Au(001) on top of TiC(001) was studied in r2SCAN+rVV10, where its ideal work of separation equals 2.15 J/m^2, its Wad (capped at 2γ_metal) equals 2.15 J/m^2, its Young contact angle θY equals 57.0 ° and its interfacial separation equals 2.20 Å.

Within r2SCAN with HSE06 band edges, Ru3Sb on top of ZrO2 (remark: a learned potential made the glass; doubtful) is found to have a barrier height ΦBp of 3.444 eV.

C14H18N2S6 in P-1 was studied in r2SCAN+rVV10, where its energy above the convex hull equals 147 meV/atom, its cohesive energy per atom equals 4.50 eV per atom and its density equals 1.60 g/cm3.

Within HSE06 hybrid DFT, Sn2PbSi in C2 is found to have a lowest Γ-point phonon frequency excluding acoustic modes (imaginary reported as negative) of 34.74 cm^-1.

melt-quenched amorphous Si59N36H5 (density 2.569 g/cm³) was studied in r2SCAN+rVV10 (remark: a learned potential made the glass), where its Cahill-Watson-Pohl minimum thermal conductivity at room temperature equals 1.3 W m⁻¹ K⁻¹, its glass-limit thermal conductivity from Cahill's formula for T ≫ ΘD equals 1.8 W m⁻¹ K⁻¹, its longitudinal wave velocity equals 8.57 km/s and its transverse sound speed cT equals 5.01 km/s.

Within HSE06+SOC, electron carriers in BaBiO2I in Cmcm is found to have a largest ratio of power factor to scattering time at room temperature of 10 ×10¹⁰ W/(m K² s), a largest ratio of power factor to scattering time at 600 K of 21 ×10¹⁰ W/(m K² s) and a largest ratio of power factor to scattering time at 900 K of 30 ×10¹⁰ W/(m K² s).

The Ge-C pair (Ge_Si–C_i) in elemental silicon-I was studied in HSE06 hybrid DFT (remark: shallow levels aren't counted), where its highest charge state in which the defect is stable equals 1 e and its lowest stable charge state q_min equals -1 e.

Sc3PS2 in Immm was studied in r2SCAN meta-GGA, where its Sc 3d partial density of states at the Fermi level per eV per Sc atom equals 0.72, its P 3p partial density of states at the Fermi level per eV per P atom equals 0.064 and its S 3p partial density of states at the Fermi level per eV per S atom equals 0.061.

Sc2NiSe in Cmcm was studied in r2SCAN meta-GGA, where its density of electronic states at εF equals 0.74 per eV per atom.

Within HSE06 hybrid DFT, magnesium orthostannate in Imma is found to have a calculated minimum vertical gap between the valence and conduction bands of 3.29 eV.

Within r2SCAN meta-GGA, Gd3ZrO in Pm-3m is found to have a modulus of elasticity in shear of 38.1 GPa, an E of 95.4 GPa, a Poisson ratio (ν) of 0.25, a density of 8.14 g/cm3, a B of 64.3 GPa and a universal anisotropy factor AU of 0.85.

Within r2SCAN+rVV10, C5H6MnN8 in Fdd2 is found to have a formation enthalpy of 0.06 eV per atom.

Within r2SCAN meta-GGA, bismuth occupying the phosphorus site at the boundary between the In0.5Al0.5P layer and the underlying In0.5Ga0.5P(001) (incorporated dose: 1.55x10^14 at/cm2) is found to have a bulk-to-interface segregation energy ΔE_seg (In0.5Ga0.5P bulk reference) of 0.00 eV, a bulk-to-interface segregation energy ΔE_seg (In0.5Al0.5P bulk reference) of -0.22 eV, a ΔE for solute transfer (bulk In0.5Ga0.5P → bulk In0.5Al0.5P) of 0.22 eV and a band offset shift (In0.5Al0.5P − In0.5Ga0.5P) of 0.00 eV.

Ti2AuZn in Pmmm was studied in r2SCAN meta-GGA, where its mean Bader basin volume V_Bader of Ti equals 11.6 Å^3, its mean Bader basin volume V_Bader of Au equals 23.6 Å^3 and its mean Bader basin volume V_Bader of Zn equals 17.7 Å^3.

Within r2SCAN+U+rVV10, In2CrF5 in C2/m is found to have a valence-band separation Ev1 − Ev2 within the VBM spin channel of 0.24 eV.

Within r2SCAN meta-GGA, CaIrZnSn in Cmc21 is found to have a Fermi-level DOS including spin-orbit effects of 0.44 per eV per atom.

Within r2SCAN+rVV10, KAu3TiSe4 in P-43m is found to have an energy above the convex hull of 150 meV/atom, a cohesive energy per atom of 3.71 eV per atom, a density of 6.73 g/cm3 and a heat of formation with spin-orbit effects included of -0.579 eV per atom.

Nb2VMo(110) in Fm-3m (8.9 Å slab) was studied in r2SCAN meta-GGA, where its workfunction equals 4.55 eV.

Zn5Te4Se in P3m1 was studied in r2SCAN+rVV10, where its net spin moment equals 0.00 Bohr magnetons per atom.

Within r2SCAN+SOC, LaPdP in P63/mmc (remark: The undoped crystal's own electrons and holes change the coefficient by 10 μV/K or more up to 10²⁰ per cm³ at 300 K, up to 10²¹ at 600 K and up to 10²¹ at 900 K, and the second set's often at heavier doping and lower temperature too. Those values, of which some even have their sign reversed, hang on the overlap, and on giving electrons and holes the same relaxation time. r2SCAN can close a real gap. HSE06 gives these bands no gap) is found to have an intrinsic electrical conductivity in the a direction divided by the relaxation time at room temperature of 86 ×10¹⁸ per Ω m s, an intrinsic electrical conductivity in the a direction divided by the relaxation time at 600 K of 87 ×10¹⁸ per Ω m s, an intrinsic electrical conductivity in the a direction divided by the relaxation time at 900 K of 91 ×10¹⁸ per Ω m s, a conductivity-to-relaxation-time ratio (undoped, c direction, 300 K) of 19 ×10¹⁸ per Ω m s, a conductivity-to-relaxation-time ratio (undoped, c direction, 600 K) of 20 ×10¹⁸ per Ω m s and a conductivity-to-relaxation-time ratio (undoped, c direction, 900 K) of 22 ×10¹⁸ per Ω m s.

MoTe2O7 in P21/c (300 K) was studied in r2SCAN meta-GGA, where its frequency at which the normalised accumulated lattice thermal conductivity for 100 nm crystallites reaches 50% equals 46 cm^-1 and its frequency at which the normalised accumulated lattice thermal conductivity for 100 nm crystallites reaches 90% equals 298 cm^-1.

Cs2SrPb(CO3)TeF2 in P-6m2 was studied in r2SCAN meta-GGA, where its modulus of elasticity in shear equals 16.6 GPa and its E equals 43.5 GPa.

Within r2SCAN meta-GGA, CoPtBe2 in Fm-3m is found to have a lightness (L*) of 82, a CIELAB a* (+ red, − green) of -3, a b* value of 4 and a CIELAB chroma of 5.

Within r2SCAN+rVV10, Ag2InAlSe4 in I-4 is found to have a frequency of the highest phonon mode of 369 cm^-1, a highest longitudinal-optic mode frequency at the Brillouin zone centre of 369 cm^-1, a phonon band center of 147 cm^-1, a Debye temperature from the mean lattice vibrational frequency of 283 K, a widest gap in the phonon density of states of 109 cm^-1 and a zero-point energy of 27.4 meV/atom.